Computed values

[r²SCAN] CaPdSn in No. 189: Ca 3d partial density of states at the Fermi level per eV per Ca atom = 0.35, Pd 4d partial density of states at the Fermi level per eV per Pd atom = 0.17, Sn 5s partial density of states at the Fermi level per eV per Sn atom = 0.028, Sn 5p partial density of states at the Fermi level per eV per Sn atom = 0.55
[r²SCAN] Zr2GaN in No. 194: Zr 4d partial density of states at the Fermi level per eV per Zr atom = 0.47, Ga 4s partial density of states at the Fermi level per eV per Ga atom = 0.009, Ga 4p partial density of states at the Fermi level per eV per Ga atom = 0.18, N 2p partial density of states at the Fermi level per eV per N atom = 0.049
[r²SCAN] Mg4Ga3 in No. 176: Ga 4s partial density of states at the Fermi level per eV per Ga atom = 0.13, Ga 4p partial density of states at the Fermi level per eV per Ga atom = 0.43
[r2SCAN+U] NiCo2RhO6 in No. 146: Ni 3d partial density of states at the Fermi level per eV per Ni atom = 0.094, Co 3d partial density of states at the Fermi level per eV per Co atom = 0.20, Rh 4d partial density of states at the Fermi level per eV per Rh atom = 1.24, O 2p partial density of states at the Fermi level per eV per O atom = 0.23
[r²SCAN] LaCuGa in No. 62: La 5d partial density of states at the Fermi level per eV per La atom = 0.69, La 4f partial density of states at the Fermi level per eV per La atom = 0.10, Cu 3d partial density of states at the Fermi level per eV per Cu atom = 0.12, Ga 4s partial density of states at the Fermi level per eV per Ga atom = 0.025, Ga 4p partial density of states at the Fermi level per eV per Ga atom = 0.69
[r²SCAN] LaRuGa5 in No. 123: La 5d partial density of states at the Fermi level per eV per La atom = 0.33, La 4f partial density of states at the Fermi level per eV per La atom = 0.085, Ru 4d partial density of states at the Fermi level per eV per Ru atom = 0.54, Ga 4s partial density of states at the Fermi level per eV per Ga atom = 0.028, Ga 4p partial density of states at the Fermi level per eV per Ga atom = 0.21
[r²SCAN] Y3Ni2Ge7 in Cmmm: Y 4d partial density of states at the Fermi level per eV per Y atom = 0.34, Ni 3d partial density of states at the Fermi level per eV per Ni atom = 0.29, Ge 4s partial density of states at the Fermi level per eV per Ge atom = 0.049, Ge 4p partial density of states at the Fermi level per eV per Ge atom = 0.20
[r²SCAN] Zr5Ni2Al in No. 139: Zr 4d partial density of states at the Fermi level per eV per Zr atom = 0.84, Ni 3d partial density of states at the Fermi level per eV per Ni atom = 0.50, Al 3p partial density of states at the Fermi level per eV per Al atom = 0.16